Calculated properties

We ran r2SCAN on TiSi3C4 [P3m1, No. 156] and found that its unit-cell volume (Z = 1) is 88.02 Å³ and its volume per atom is 11.00 Å³.
We ran r2SCAN on Pr2ZnIn [Fm-3m, No. 225] and found that its unit-cell volume is 447.0 Å³ and its number of formula units Z is 4.
When L12 GdAl3 is calculated with r2SCAN, the unit-cell volume is 77.36 Å³, the number of formula units Z is 1 and the volume per atom is 19.34 Å³.
When MgLi2SiTe4 [I-42m, No. 121] is calculated with HSE06, the unit-cell volume is 482.6 Å³ and the number of atoms in the cell is 16.
When Hf2TiNb2N5 [Immm, No. 71] is calculated with MACE-MPA-0 (machine-learned potential), the unit-cell volume (20 atoms) is 220.6 Å³ and the volume per atom is 11.03 Å³.
We ran PET-MAD-S 1.6 (machine-learned potential) on Pb2Hg3S5 [I-4m2, No. 119] and found that its unit-cell volume is 590.8 Å³, its number of formula units Z is 2 and its volume per atom is 29.54 Å³.
When K2NaNbSe4 [I-42m, No. 121] is calculated with HSE06, the unit-cell volume is 489.6 Å³, the number of atoms in the cell is 16 and the volume per atom is 30.60 Å³.
When Sr2Sn3O8 [P63mc, No. 186] is calculated with r2SCAN, the unit-cell volume (26 atoms) is 403.3 Å³.
When RhSi2 [I4/mcm, No. 140] is calculated with r2SCAN, the unit-cell volume (Z = 4) is 168.4 Å³.
When Sc5Co4Ni [P4/mmm, No. 123] is calculated with PET-OMat-S (machine-learned potential), the unit-cell volume (10 atoms) is 153.5 Å³.
When Ca4LaO(BO3)3 [Cm] is calculated with MS2, the unit-cell volume (Z = 2) is 463.7 Å³ and the volume per atom is 12.88 Å³.
We ran PBEsol on CdSc2InN [P4/mmm, No. 123] and found that its unit-cell volume (5 atoms) is 88.62 Å³ and its volume per atom is 17.72 Å³.